Calculated properties

Cu2MgSnSTe3 (Cm); MACE-MPA-0 (machine-learned potential); unit cell volume (Z = 2): 449.7 Å³; volume per atom: 28.11 Å³
SnGe$_{5}$Si$_{2}$ (Cmm2); PET-OMat-S (machine-learned potential); unit cell volume: 390.0 Å³; number of atoms in the cell: 16; volume per atom: 24.38 Å³
HgBe$_{2}$Te$_{3}$ (Imm2); r2SCAN; unit cell volume: 314.5 Å³; number of formula units Z: 2
CaCdP (C2/m); HSE06; unit cell volume: 291.9 Å³; number of formula units Z: 4
half-Heusler LiAlSn (F-43m); revTPSS; unit cell volume: 263.6 Å³; number of atoms in the cell: 12; volume per atom: 21.97 Å³
BiSI (P3m1); rev-vdW-DF2; unit cell volume (3 atoms): 98.13 Å³
Mg2CrWO6 (P1); r2SCAN+U; unit cell volume (10 atoms): 103.5 Å³; volume per atom: 10.35 Å³
Ga$_{5}$P$_{3}$Se$_{3}$ (Pmc2$_{1}$); r2SCAN+rVV10; unit cell volume (22 atoms): 486.9 Å³
Sc$_{4}$As$_{3}$Te (Pm$\bar{3}$m); r2SCAN+rVV10; unit cell volume: 171.9 Å³; number of formula units Z: 1
As2S5 (Fdd2); HSE06; unit cell volume: 1831 Å³; number of atoms in the cell: 56
Rb$_{4}$TlBr$_{6}$ (P4/mnc); r2SCAN+rVV10; unit cell volume: 757.2 Å³; number of formula units Z: 2; volume per atom: 34.42 Å³
GaAlAs$_{2}$ (Pmc2$_{1}$); GFN1-xTB (tight binding); unit cell volume: 182.4 Å³; number of formula units Z: 2; volume per atom: 22.80 Å³
KAlH$_{4}$ (P3$_{2}$21); r2SCAN; unit cell volume: 359.6 Å³; number of atoms in the cell: 18
spinel CdAl2O4 (Fd-3m); PBEsol; unit cell volume: 591.5 Å³; number of formula units Z: 8; volume per atom: 10.56 Å³
BaGeF$_{6}$ (R$\bar{3}$); HSEsol+SOC; unit cell volume (hexagonal axes): 379.7 Å³; number of formula units Z: 3; volume per atom: 15.82 Å³
ZrTiP2O (C2/m); HSE06; unit cell volume (20 atoms): 343.1 Å³; volume per atom: 17.16 Å³
Cu$_{2}$UO$_{2}$(PO$_{4}$)$_{2}$ (C2/m); r2SCAN; unit cell volume: 391.5 Å³; number of atoms in the cell: 30
Au3VSe4 (P-43m); PET-MAD-S 1.6 (machine-learned potential); unit cell volume: 211.8 Å³; number of atoms in the cell: 8; volume per atom: 26.48 Å³
ZnGeO$_{2}$ (Pm); PBEsol; unit cell volume: 113.5 Å³; number of atoms in the cell: 8
NaSe (R3m); HSE06; unit cell volume (hexagonal axes): 311.6 Å³; number of atoms in the cell: 12; volume per atom: 25.97 Å³
InGa4AlSb6 (Pmm2); HSE06; unit cell volume (Z = 1): 359.7 Å³
HgAsP (R3m); r2SCAN+rVV10; unit cell volume (hexagonal axes, Z = 3): 223.0 Å³
Ca2SnGe (Amm2); r2SCAN; unit cell volume: 220.7 Å³; number of formula units Z: 2; volume per atom: 27.58 Å³
CsZn2InF6 (Fm-3m); r2SCAN; unit cell volume (40 atoms): 579.6 Å³
Cs11Ni9O20 (P1); r2SCAN; unit cell volume (40 atoms): 911.6 Å³
LaO$_{2}$ (I4/mmm); r2SCAN; unit cell volume (6 atoms): 95.28 Å³
Hf3NbN4 (Pmmm); r2SCAN; unit cell volume: 91.21 Å³; number of atoms in the cell: 8
V$_{5}$Mo$_{2}$ (C2/m); r2SCAN; unit cell volume (Z = 2): 194.4 Å³
Zr$_{3}$O (R$\bar{3}$c); SevenNet-l3i5 (machine-learned potential); unit cell volume (hexagonal axes, 24 atoms): 436.7 Å³
YNi2Al3 (P6/mmm); r2SCAN; unit cell volume (18 atoms): 282.2 Å³
CoCuAl (P3m1); PBE; unit cell volume: 37.62 Å³; number of atoms in the cell: 3
Li$_{13}$Pd$_{3}$ (C2/m); r2SCAN; unit cell volume (Z = 2): 500.5 Å³